Simulation summary

DFT-r2SCAN predicts that tetragonal La2MgP2 in P4/mbm has a G-modulus of 44.5 GPa, a Young's modulus of 110 GPa, a Poisson ratio of 0.24, a calculated density of 4.95 g/cc, a bulk modulus of elasticity of 68.9 GPa and an elastic anisotropy index Aᵁ of 0.15.

DFT-r2SCAN gives tetragonal Ta2FeNi9 in P4/mmm a G-modulus of 87.3 GPa, a Young's modulus of 232 GPa, a Poisson ratio of 0.33, a calculated density of 11.2 g/cc, a bulk modulus of elasticity of 229 GPa and an elastic anisotropy index Aᵁ of 0.39.